Q: What does BEEF-vdW give for La2PtAu in Amm2?
A: The computed E_gap is 0.0 eV.

Task: estimate the vdW-DF-cx result for SiOS in C2221.
Answer: computed E_gap 3.2 eV

Q: What does HSE give for Ir2Pt3P10 in P21/c?
A: The computed E_gap is 1.5 eV.

Q: What does GGA-PBEsol give for Cu4Zn3Al in I4/mmm?
A: The computed E_gap is 0.0 eV.

Q: What does HSE give for a configurationally random alloy of AgAlSe0.5S1.5 in I-42d?
A: The computed E_gap is 2.9 eV.

Q: What does HSE06+D3 give for Ti2I5Br in Amm2 (+3% biaxial strain in the (001) plane, other dimensions held)?
A: The computed E_gap is 1.6 eV.

Q: What does DFT-LDA give for Ca2ScBiO6 in Fm-3m?
A: The computed E_gap is 2.6 eV.

Task: estimate the r²SCAN result for K2TlVO4 in Pmmn.
Answer: computed E_gap 3.6 eV